Calculated properties

Calculations on tetragonal Sc5Ru4Al (space group No. 123) with DFT (r2SCAN) yield a wavelength of the reflectance dip of 690 nm and a reflectance at the dip of 39 %.
With r2SCAN+rVV10, we obtain for rhombohedral Y8Bi3Te4Se (space group No. 166) a wavelength of the reflectance dip of 720 nm and a reflectance at the dip of 23 %.
With DFT (r2SCAN), we obtain for tetragonal SrNi2Zn2 (space group No. 139) a wavelength of the reflectance dip of 400 nm and a reflectance at the dip of 58 %.
Calculations on tetragonal CaY2Sb2 (space group No. 127) with r2SCAN+rVV10 yield a wavelength of the reflectance dip of 480 nm and a reflectance at the dip of 34 %.
With DFT (r2SCAN), we obtain for tetragonal Ta8W (space group No. 139) a wavelength of the reflectance dip of 560 nm and a reflectance at the dip of 41 %.
With DFT (r2SCAN), we obtain for tetragonal YCuGa5 (space group No. 123) a wavelength of the reflectance dip of 620 nm and a reflectance at the dip of 66 %.
With DFT (r2SCAN), we obtain for monoclinic Ba2Ir2In (space group No. 15) a wavelength of the reflectance dip of 430 nm and a reflectance at the dip of 45 %.
Calculations on monoclinic Ba2GaBiP (space group No. 11) with r2SCAN+rVV10 yield a wavelength of the reflectance dip of 610 nm and a reflectance at the dip of 29 %.
Calculations on tetragonal Cu2AgAu (space group No. 123) with DFT (r2SCAN) yield a wavelength of the reflectance dip of 420 nm and a reflectance at the dip of 44 %.
With DFT (r2SCAN), we obtain for trigonal NiAuBi2 (space group No. 164) a wavelength of the reflectance dip of 610 nm and a reflectance at the dip of 63 %.
Calculations on B82-Zr2Al (space group P63/mmc) with DFT (r2SCAN) yield a wavelength of the reflectance dip of 500 nm and a reflectance at the dip of 47 %.
With DFT (r2SCAN), we obtain for MoZn7 (space group Fm-3m) a wavelength of the reflectance dip of 660 nm and a reflectance at the dip of 45 %.
With DFT (r2SCAN), we obtain for monoclinic Sc4Se3S2 (space group No. 12) a wavelength of the reflectance dip of 700 nm and a reflectance at the dip of 8 %.
With DFT (r2SCAN), we obtain for monoclinic Ba2PtSn2 (space group No. 12) a wavelength of the reflectance dip of 610 nm and a reflectance at the dip of 39 %.
Calculations on tetragonal SrAu5In (space group No. 119) with DFT (r2SCAN) yield a wavelength of the reflectance dip of 690 nm and a reflectance at the dip of 66 %.
With r2SCAN+rVV10, we obtain for tetragonal La5Al4Br4 (space group No. 140) a wavelength of the reflectance dip of 650 nm and a reflectance at the dip of 43 %.
With DFT (r2SCAN), we obtain for cubic CaScAuSn (space group No. 216) a wavelength of the reflectance dip of 630 nm and a reflectance at the dip of 44 %.
Calculations on tetragonal YCoAl5 (space group No. 123) with DFT (r2SCAN) yield a wavelength of the reflectance dip of 580 nm and a reflectance at the dip of 47 %.
Calculations on tetragonal ordered Sr2Mg0.5Zn0.5 (space group No. 123) with DFT (r2SCAN) yield a wavelength of the reflectance dip of 400 nm and a reflectance at the dip of 39 %.
Calculations on Ruddlesden-Popper Sr4Fe3O10 with r2SCAN+U yield a wavelength of the reflectance dip of 700 nm and a reflectance at the dip of 17 %.
With DFT (r2SCAN), we obtain for orthorhombic CaLaPtSi3 (space group No. 69) a wavelength of the reflectance dip of 720 nm and a reflectance at the dip of 43 %.
With DFT (r2SCAN), we obtain for tetragonal Sc2HfIr3 (space group No. 123) a wavelength of the reflectance dip of 430 nm and a reflectance at the dip of 38 %.
Calculations on monoclinic Ti3CS3 (space group No. 11) with DFT (r2SCAN) yield a wavelength of the reflectance dip of 420 nm and a reflectance at the dip of 31 %.
Calculations on AgZn8Ga2 (space group C2/m) with DFT (r2SCAN) yield a wavelength of the reflectance dip of 430 nm and a reflectance at the dip of 77 %.
With DFT (r2SCAN), we obtain for cubic YTh3P4 (space group No. 221) a wavelength of the reflectance dip of 730 nm and a reflectance at the dip of 8 %.
Calculations on orthorhombic Tl4Se2S (space group No. 63) with r2SCAN+rVV10 yield a wavelength of the reflectance dip of 490 nm and a reflectance at the dip of 30 %.
With DFT (r2SCAN), we obtain for cubic Hf6PtAu (space group No. 200) a wavelength of the reflectance dip of 410 nm and a reflectance at the dip of 50 %.
With DFT (r2SCAN), we obtain for shandite-type Pd3Tl2S2 a wavelength of the reflectance dip of 410 nm and a reflectance at the dip of 32 %.
With DFT (r2SCAN), we obtain for hexagonal Sc2Co3Rh (space group No. 194) a wavelength of the reflectance dip of 680 nm and a reflectance at the dip of 55 %.
With DFT (r2SCAN), we obtain for tetragonal MgNiIr2B (space group No. 123) a wavelength of the reflectance dip of 560 nm and a reflectance at the dip of 49 %.
With r2SCAN+rVV10, we obtain for tetragonal Sr2SbAs2 (space group No. 127) a wavelength of the reflectance dip of 630 nm and a reflectance at the dip of 44 %.
Calculations on MgRh7 (space group Fm-3m) with DFT (r2SCAN) yield a wavelength of the reflectance dip of 390 nm and a reflectance at the dip of 69 %.